- Sn4PbSe5 (I4/m), +2.4% uniaxial strain along [100], other dimensions held: SG4 E<sub>strain</sub> 5.602 meV per atom, applied uniaxial stress (σ > 0 for tension) 2.738 GPa
- LaMnN<sub>3</sub> (C2/m): r²SCAN lanthanum 5d occupation number per atom 1.5, centre of gravity of the occupied La 5d states with respect to the top of the valence band -3.18 eV, lanthanum 4f occupation number per atom 0.2, centre of gravity of the occupied La 4f states with respect to the top of the valence band -1.91 eV, manganese 3d occupation number per atom 5.4, centre of gravity of the occupied Mn 3d states with respect to the top of the valence band -2.38 eV
- Sc<sub>2</sub>Se (Cmcm): r²SCAN ħω_ph at 50% of cumulative ρ(77 K) 16 meV
- RbCuPdSe5 (P21/m): r²SCAN shear modulus 14 GPa, Young's modulus 35 GPa
- Ti3FeAs2 (P21/m): r²SCAN ρ 6.42 g/cc, formation energy ΔE<sub>cp</sub> relative to the most competing phases 42 meV per atom, cohesive energy 4.88 eV/atom, D(E<sub>F</sub>) 0.51 per eV per atom
- ordered Mg<sub>0.25</sub>Zn<sub>0.75</sub>S (C2): r²SCAN, harmonic lowest Γ-point optical phonon frequency (r2SCAN, negative if imaginary) 39 cm^-1, largest vibrational wavenumber at the Brillouin-zone centre (r2SCAN, LO shift omitted) 384 cm^-1, lowest phonon frequency at cell-doubling wave vectors from r2SCAN (negative values denote imaginary modes) 21 cm^-1, phonon ω<sub>min</sub> (r2SCAN, negative if imaginary, else 0) 0 cm^-1, highest lattice vibrational frequency from the r2SCAN meta-GGA 393 cm^-1, ⟨ω<sub>ph</sub>⟩ (r2SCAN) 204 cm^-1
- BeSb2O6 (P42/mnm): HSE V/N 10 Å³ per atom
- FrCeCdSe<sub>3</sub> (Cmcm): r²SCAN+rVV10 nearest-neighbour Cd–Se distance 2.61 Å, nearest-neighbour Ce–Se distance 3.00 Å, nearest-neighbour Fr–Se distance 3.68 Å
- Ba<sub>3</sub>Nb<sub>2</sub>O<sub>2</sub>(PO<sub>4</sub>)<sub>4</sub> (P-1), Ti<sub>Nb</sub> defect: r²SCAN with HSE06 band edges emission FWHM at 300 K for electron capture in charge state 0 0.85 eV
- ordered Sc<sub>0.125</sub>Ga<sub>0.875</sub>N (Cm), Sc-site vanadium, defect formation energy minimized over growth conditions: r²SCAN with HSE06 band edges (remark: further charges may be stable) defect formation energy E^f for a mid-gap Fermi level -0.40 eV
- TiPdAu<sub>2</sub> (Pmmn): r²SCAN absolute value of the spin moment μ<sub>S</sub> at the Ti site (SOC included) 0.34 Bohr magnetons
- Rb2AuO2 (I4/mmm): r²SCAN+rVV10 m<sub>h</sub>* (ab plane) 8.1 m_e